## AgCl(100)/InP(100)
r2SCAN+rVV10 results
work of separation: 0.853 J/m²
shortest distance across: 2.36 Å
interface dipole: 0.678 eV

## CaCo2Ge2 (I4/mmm), dilute Hf solute
DFT (r2SCAN) results
remark: it replaces Ca
heat of solution at saturation: 1.00 eV
change of volume: -11.0 Å³ per solute atom

## Sc₃AgAl₃Sn₂ (P6̄2m, hexagonal)
DFT (r2SCAN) results
formation energy: -0.47 eV/atom

## VPt6Sn (P4/mmm)
DFT (r2SCAN) results
field gradient Vzz (V): -3.14 ×10²¹ V/m²
field gradient's asymmetry (V): 0.00
quadrupole coupling size (V): 3.95 MHz
highest NQR line (V): 0.846 MHz
field gradient Vzz (Sn): 2.61 ×10²¹ V/m²
field gradient's asymmetry (Sn): 0.00

## ordered Mg₀.₅Cd₀.₅Se (C2/m, monoclinic)
DFT (PBEsol) results
formation energy: -0.85 eV/atom

## (010)-oriented YAsP₄ surface (P2₁/m, monoclinic), YAs termination above P, from the bulk band edges
hybrid DFT (HSE06) results
surface electron affinity: 4.11 eV

## P63/mmc Zn(0001) on R-3m KLaTe2(10-14), fit 2
r2SCAN+rVV10 results
remark: this method failed a lab check: work of separation
work of separation: 0.578 J/m²

## BaCu₂SnGe (P4/nmm, tetragonal)
DFT (r2SCAN) results
absorption of a small sphere in water (400 to 700 nm): 20 μm²/μm³
absorption of a small sphere in water (700 to 1350 nm): 8.1 μm²/μm³